Computed values

With r²SCAN, we obtain for tetragonal NiSn₄ (P4/mmm) a plasma frequency of 7.02 eV, an rms Fermi velocity ⟨v_F²⟩^(1/2) of 10.4 ×10⁵ m/s, a λ × ρ0 of 10.7 ×10⁻¹⁶ Ω m², a lowest Drude plasma frequency of 6.78 eV, a largest intraband plasma frequency of 7.14 eV and a ρ0λ along the best axis of 10.6 ×10⁻¹⁶ Ω m².
With r²SCAN, we obtain for triclinic La₂Sn₃ (P1̄) a plasma frequency of 2.00 eV, an rms Fermi velocity ⟨v_F²⟩^(1/2) of 3.34 ×10⁵ m/s, a λ × ρ0 of 44.0 ×10⁻¹⁶ Ω m², a lowest Drude plasma frequency of 1.64 eV, a largest intraband plasma frequency of 2.27 eV and a ρ0λ along the best axis of 35.5 ×10⁻¹⁶ Ω m².
With r²SCAN, we obtain for orthorhombic BaCaPdSi₃ (Fmmm) a plasma frequency of 2.60 eV, an rms Fermi velocity ⟨v_F²⟩^(1/2) of 3.72 ×10⁵ m/s, a λ × ρ0 of 31.1 ×10⁻¹⁶ Ω m², a lowest Drude plasma frequency of 1.47 eV, a largest intraband plasma frequency of 3.34 eV and a ρ0λ along the best axis of 19.7 ×10⁻¹⁶ Ω m².
Calculations on CaMgBi3 (Pbcm) with r²SCAN+rVV10 yield a plasma frequency of 3.98 eV, an rms Fermi velocity ⟨v_F²⟩^(1/2) of 5.81 ×10⁵ m/s, a λ × ρ0 of 24.2 ×10⁻¹⁶ Ω m², a lowest Drude plasma frequency of 1.73 eV, a largest intraband plasma frequency of 5.51 eV and a ρ0λ along the best axis of 14.8 ×10⁻¹⁶ Ω m².
With r²SCAN, we obtain for monoclinic MoPt₆V (C2/m) a plasma frequency of 3.02 eV, an rms Fermi velocity ⟨v_F²⟩^(1/2) of 3.18 ×10⁵ m/s, a λ × ρ0 of 19.1 ×10⁻¹⁶ Ω m², a lowest Drude plasma frequency of 2.86 eV, a largest intraband plasma frequency of 3.22 eV and a ρ0λ along the best axis of 17.1 ×10⁻¹⁶ Ω m².
With r²SCAN, we obtain for tetragonal Ga₄InPt₃Sr₂ (P4̄m2) a plasma frequency of 4.82 eV, an rms Fermi velocity ⟨v_F²⟩^(1/2) of 6.19 ×10⁵ m/s, a λ × ρ0 of 13.4 ×10⁻¹⁶ Ω m², a lowest Drude plasma frequency of 2.90 eV, a largest intraband plasma frequency of 5.54 eV and a ρ0λ along the best axis of 10.1 ×10⁻¹⁶ Ω m².
Calculations on orthorhombic Pt₃Rh (Cmmm) with r²SCAN yield a plasma frequency of 7.46 eV, an rms Fermi velocity ⟨v_F²⟩^(1/2) of 4.78 ×10⁵ m/s, a λ × ρ0 of 4.76 ×10⁻¹⁶ Ω m², a lowest Drude plasma frequency of 7.38 eV, a largest intraband plasma frequency of 7.57 eV and a ρ0λ along the best axis of 4.51 ×10⁻¹⁶ Ω m².
With r²SCAN, we obtain for Ag5InSn (C2/c) a plasma frequency of 5.85 eV, an rms Fermi velocity ⟨v_F²⟩^(1/2) of 9.93 ×10⁵ m/s, a λ × ρ0 of 15.1 ×10⁻¹⁶ Ω m², a lowest Drude plasma frequency of 5.17 eV, a largest intraband plasma frequency of 6.35 eV and a ρ0λ along the best axis of 13.6 ×10⁻¹⁶ Ω m².
With r²SCAN, we obtain for orthorhombic AuNbPt (Cmcm) a plasma frequency of 4.81 eV, an rms Fermi velocity ⟨v_F²⟩^(1/2) of 4.88 ×10⁵ m/s, a λ × ρ0 of 11.2 ×10⁻¹⁶ Ω m², a lowest Drude plasma frequency of 2.64 eV, a largest intraband plasma frequency of 6.74 eV and a ρ0λ along the best axis of 6.34 ×10⁻¹⁶ Ω m².
Calculations on cubic Cr₂InSe₄ (Fd3̄m) with r²SCAN yield a plasma frequency of 2.15 eV, an rms Fermi velocity ⟨v_F²⟩^(1/2) of 3.67 ×10⁵ m/s, a λ × ρ0 of 41.3 ×10⁻¹⁶ Ω m² and a degree of spin polarization of the current of 41 %.
Calculations on orthorhombic chromium monoboride (Pnma) with r²SCAN yield a plasma frequency of 2.43 eV, an rms Fermi velocity ⟨v_F²⟩^(1/2) of 1.45 ×10⁵ m/s, a λ × ρ0 of 13.3 ×10⁻¹⁶ Ω m², a lowest Drude plasma frequency of 2.30 eV, a largest intraband plasma frequency of 2.52 eV and a ρ0λ along the best axis of 12.3 ×10⁻¹⁶ Ω m².
Calculations on tetragonal Pd₆SbTi (P4/mmm) with r²SCAN yield a plasma frequency of 3.13 eV, an rms Fermi velocity ⟨v_F²⟩^(1/2) of 3.47 ×10⁵ m/s, a λ × ρ0 of 19.2 ×10⁻¹⁶ Ω m², a lowest Drude plasma frequency of 2.46 eV, a largest intraband plasma frequency of 3.42 eV and a ρ0λ along the best axis of 16.4 ×10⁻¹⁶ Ω m².
Calculations on tetragonal AgGa₅Mg₄ (P4/mmm) with r²SCAN yield a plasma frequency of 8.07 eV, an rms Fermi velocity ⟨v_F²⟩^(1/2) of 12.0 ×10⁵ m/s, a λ × ρ0 of 9.66 ×10⁻¹⁶ Ω m², a lowest Drude plasma frequency of 6.56 eV, a largest intraband plasma frequency of 8.73 eV and a ρ0λ along the best axis of 8.39 ×10⁻¹⁶ Ω m².
With r²SCAN, we obtain for orthorhombic Ni₂Sc₅Y₂ (Cmce) a plasma frequency of 1.84 eV, an rms Fermi velocity ⟨v_F²⟩^(1/2) of 1.80 ×10⁵ m/s, a λ × ρ0 of 28.7 ×10⁻¹⁶ Ω m², a lowest Drude plasma frequency of 1.34 eV, a largest intraband plasma frequency of 2.10 eV and a ρ0λ along the best axis of 23.1 ×10⁻¹⁶ Ω m².
With r²SCAN, we obtain for tetragonal AlBaMgSi₂ (I4̄m2) a plasma frequency of 4.18 eV, an rms Fermi velocity ⟨v_F²⟩^(1/2) of 6.27 ×10⁵ m/s, a λ × ρ0 of 18.2 ×10⁻¹⁶ Ω m², a lowest Drude plasma frequency of 3.09 eV, a largest intraband plasma frequency of 5.78 eV and a ρ0λ along the best axis of 9.92 ×10⁻¹⁶ Ω m².
Calculations on monoclinic Al₂Ti₅ (C2/m) with r²SCAN yield a plasma frequency of 1.93 eV, an rms Fermi velocity ⟨v_F²⟩^(1/2) of 1.85 ×10⁵ m/s, a λ × ρ0 of 26.5 ×10⁻¹⁶ Ω m², a lowest Drude plasma frequency of 1.42 eV, a largest intraband plasma frequency of 2.30 eV and a ρ0λ along the best axis of 19.6 ×10⁻¹⁶ Ω m².
Calculations on Cu2MnGaS4 (I-42m) with r²SCAN yield a plasma frequency of 2.38 eV, an rms Fermi velocity ⟨v_F²⟩^(1/2) of 3.07 ×10⁵ m/s, a λ × ρ0 of 30.2 ×10⁻¹⁶ Ω m², a lowest Drude plasma frequency of 2.20 eV, a largest intraband plasma frequency of 2.46 eV and a ρ0λ along the best axis of 27.6 ×10⁻¹⁶ Ω m².
Calculations on rhombohedral Ga₃SSe₄Y₈ (R3̄m) with r²SCAN yield a plasma frequency of 2.16 eV, an rms Fermi velocity ⟨v_F²⟩^(1/2) of 3.97 ×10⁵ m/s, a λ × ρ0 of 43.2 ×10⁻¹⁶ Ω m², a lowest Drude plasma frequency of 2.02 eV, a largest intraband plasma frequency of 2.23 eV and a ρ0λ along the best axis of 39.1 ×10⁻¹⁶ Ω m².
Calculations on tetragonal AgAl₃Sc₄ (I4/mmm) with r²SCAN yield a plasma frequency of 3.31 eV, an rms Fermi velocity ⟨v_F²⟩^(1/2) of 3.71 ×10⁵ m/s, a λ × ρ0 of 18.2 ×10⁻¹⁶ Ω m², a lowest Drude plasma frequency of 3.24 eV, a largest intraband plasma frequency of 3.34 eV and a ρ0λ along the best axis of 17.8 ×10⁻¹⁶ Ω m².
Calculations on tetragonal Ba₂Bi₃GePd₄ (P4̄m2) with r²SCAN+rVV10 yield a plasma frequency of 4.21 eV, an rms Fermi velocity ⟨v_F²⟩^(1/2) of 5.65 ×10⁵ m/s, a λ × ρ0 of 16.4 ×10⁻¹⁶ Ω m², a lowest Drude plasma frequency of 2.31 eV, a largest intraband plasma frequency of 4.89 eV and a ρ0λ along the best axis of 12.4 ×10⁻¹⁶ Ω m².
With r²SCAN, we obtain for Mg2AgZn16 (R3m) a plasma frequency of 5.60 eV, an rms Fermi velocity ⟨v_F²⟩^(1/2) of 8.29 ×10⁵ m/s, a λ × ρ0 of 14.0 ×10⁻¹⁶ Ω m², a lowest Drude plasma frequency of 5.41 eV, a largest intraband plasma frequency of 5.70 eV and a ρ0λ along the best axis of 13.8 ×10⁻¹⁶ Ω m².
With r²SCAN, we obtain for tetragonal Ga₂IrPtSr (P4/nmm) a plasma frequency of 4.29 eV, an rms Fermi velocity ⟨v_F²⟩^(1/2) of 5.23 ×10⁵ m/s, a λ × ρ0 of 14.8 ×10⁻¹⁶ Ω m², a lowest Drude plasma frequency of 3.45 eV, a largest intraband plasma frequency of 4.66 eV and a ρ0λ along the best axis of 12.3 ×10⁻¹⁶ Ω m².
With r²SCAN, we obtain for cubic Mn₄TaTi (F4̄3m) a plasma frequency of 2.81 eV, an rms Fermi velocity ⟨v_F²⟩^(1/2) of 2.13 ×10⁵ m/s and a λ × ρ0 of 14.2 ×10⁻¹⁶ Ω m².
Calculations on Zr4V2Zn3C3 (C2/c) with r²SCAN yield a plasma frequency of 2.35 eV, an rms Fermi velocity ⟨v_F²⟩^(1/2) of 2.58 ×10⁵ m/s, a λ × ρ0 of 24.4 ×10⁻¹⁶ Ω m², a lowest Drude plasma frequency of 1.72 eV, a largest intraband plasma frequency of 2.76 eV and a ρ0λ along the best axis of 17.7 ×10⁻¹⁶ Ω m².
With r²SCAN, we obtain for monoclinic CrFe₂GaN (C2/m) a plasma frequency of 2.54 eV, an rms Fermi velocity ⟨v_F²⟩^(1/2) of 2.66 ×10⁵ m/s, a λ × ρ0 of 21.1 ×10⁻¹⁶ Ω m², a lowest Drude plasma frequency of 2.19 eV, a largest intraband plasma frequency of 2.71 eV and a ρ0λ along the best axis of 17.9 ×10⁻¹⁶ Ω m².
Calculations on BiScS2 (P2/c) with r²SCAN+rVV10 yield a plasma frequency of 4.18 eV, an rms Fermi velocity ⟨v_F²⟩^(1/2) of 11.5 ×10⁵ m/s, a λ × ρ0 of 32.6 ×10⁻¹⁶ Ω m², a lowest Drude plasma frequency of 0.80 eV, a largest intraband plasma frequency of 5.33 eV and a ρ0λ along the best axis of 20.3 ×10⁻¹⁶ Ω m².
With r²SCAN, we obtain for cubic Au₇Ga (Fm3̄m) a plasma frequency of 6.69 eV, an rms Fermi velocity ⟨v_F²⟩^(1/2) of 9.26 ×10⁵ m/s and a λ × ρ0 of 10.8 ×10⁻¹⁶ Ω m².
With r²SCAN, we obtain for cubic MgSSc₃ (Pm3̄m) a plasma frequency of 2.57 eV, an rms Fermi velocity ⟨v_F²⟩^(1/2) of 3.17 ×10⁵ m/s and a λ × ρ0 of 23.8 ×10⁻¹⁶ Ω m².
With r²SCAN, we obtain for orthorhombic CuNiZn₂ (Pmmn) a plasma frequency of 6.88 eV, an rms Fermi velocity ⟨v_F²⟩^(1/2) of 7.63 ×10⁵ m/s, a λ × ρ0 of 8.36 ×10⁻¹⁶ Ω m², a lowest Drude plasma frequency of 5.65 eV, a largest intraband plasma frequency of 7.72 eV and a ρ0λ along the best axis of 6.84 ×10⁻¹⁶ Ω m².
Calculations on tetragonal GdInPt₂Si (P4/nmm) with r²SCAN yield a plasma frequency of 4.56 eV, an rms Fermi velocity ⟨v_F²⟩^(1/2) of 5.21 ×10⁵ m/s, a λ × ρ0 of 13.0 ×10⁻¹⁶ Ω m², a lowest Drude plasma frequency of 3.82 eV, a largest intraband plasma frequency of 4.89 eV and a ρ0λ along the best axis of 11.2 ×10⁻¹⁶ Ω m².
With r²SCAN+rVV10, we obtain for trigonal Bi₄Pt₃Te₂ (P31m) a plasma frequency of 4.83 eV, an rms Fermi velocity ⟨v_F²⟩^(1/2) of 7.90 ×10⁵ m/s, a λ × ρ0 of 17.8 ×10⁻¹⁶ Ω m², a lowest Drude plasma frequency of 4.37 eV, a largest intraband plasma frequency of 5.04 eV and a ρ0λ along the best axis of 16.5 ×10⁻¹⁶ Ω m².
With r²SCAN, we obtain for orthorhombic CuPd₁₄Rh (Amm2) a plasma frequency of 4.80 eV, an rms Fermi velocity ⟨v_F²⟩^(1/2) of 3.53 ×10⁵ m/s, a λ × ρ0 of 9.89 ×10⁻¹⁶ Ω m², a lowest Drude plasma frequency of 4.20 eV, a largest intraband plasma frequency of 5.12 eV and a ρ0λ along the best axis of 8.37 ×10⁻¹⁶ Ω m².